Li2CaSnTe2Se2 (space group Fmm2); DFT (PBEsol); unit cell volume: 811.2 Å³; number of formula units Z: 4; volume per atom: 25.35 Å³
NpAl3 (space group Pm-3m); optPBE-vdW; unit cell volume (4 atoms): 77.50 Å³
Hf6CSb (space group R-3); hybrid DFT (HSE06); unit cell volume (hexagonal axes): 484.5 Å³; number of atoms in the cell: 24
Sc2Cr3O12 (space group Ia-3d); DFT (r2SCAN); unit cell volume (Z = 8): 2017 Å³; volume per atom: 14.83 Å³
NbNiSi (space group P-62m); DFT (r2SCAN); unit cell volume: 121.1 Å³; number of atoms in the cell: 9
W2Mo (space group Cmcm); hybrid DFT (HSE06); unit cell volume (12 atoms): 188.1 Å³
ZrNi4Zn8 (space group I4/mmm); DFT (r2SCAN); unit cell volume: 345.5 Å³; number of atoms in the cell: 26
RuCu (space group R-3m); DFT (PBE); unit cell volume (hexagonal axes, 6 atoms): 78.37 Å³; volume per atom: 13.06 Å³
CaLiBi (space group P4/nmm); DFT (PBEsol); unit cell volume: 154.7 Å³; number of formula units Z: 2
HfZrTi2Cu4Si8 (space group I4mm); CHGNet 0.3.0 (machine-learned potential); unit cell volume: 466.0 Å³; number of formula units Z: 2
MgGeP2O8 (space group C2/m); PET-OMAD-S (machine-learned potential); unit cell volume: 253.4 Å³; number of atoms in the cell: 24
CuAlCr4S8 (space group F-43m); DFT (PBE); unit cell volume (56 atoms): 988.9 Å³
Li2Ga2Ge2Si8Se2S (space group P-3m1); r2SCAN+rVV10; unit cell volume: 353.9 Å³; number of formula units Z: 1; volume per atom: 20.82 Å³
Rb3CuO2F2 (space group Pmma); r2SCAN+rVV10; unit cell volume: 344.2 Å³; number of atoms in the cell: 16
SiTe2 (space group I4/mcm); hybrid DFT (HSE06); unit cell volume: 310.5 Å³; number of atoms in the cell: 12; volume per atom: 25.88 Å³
Hg2GeSiAs4 (space group P1); PET-OMat-S (machine-learned potential); unit cell volume: 419.8 Å³; number of atoms in the cell: 16; volume per atom: 26.24 Å³